{"formula": "Co2Cr3MnC4", "sg": "Cmcm", "xc": "PBE", "magnetic moment per formula unit [μB]": 0.00}